DFT results

[r2SCAN+rVV10] Zr(0001) on Mg-ended KMgF3(001) (cubic perovskite structure) (remark: this method failed a lab check: a work of adhesion's change between two substrates): work of separation W_sep = 0.96 J/m², W_adh (upper limit 2 × metal surface energy) = 0.96 J/m², θc = 121 deg